Simulation summary

With DFT (r2SCAN), we obtain for PtNiCa2N (space group P4/mmm) a formation energy of -0.79 eV/atom.

With r²SCAN+rVV10, we obtain for CuInCr4Te8 (space group F-43m) a density of states at the Fermi level of 0.058 per eV per atom.

Calculations on Tl on Zr's site in amorphous ZrO2 (mean over sites) with hybrid DFT (HSE06) (remark: this method failed its lab check; a learned potential made the glass) yield a U_eff (q = -2) of -1.00 eV.

Calculations on Tl2Nb3Br9 (space group C2/m) (at 300 K) with r²SCAN+rVV10 yield a κ_L along a in a single 100 nm grain of 0.40 W/(m K), a lattice thermal conductivity along the b axis within a single 100 nm grain of 0.28 W/(m K) and a c-axis κ_ph within one 100 nm crystallite of 0.34 W/(m K).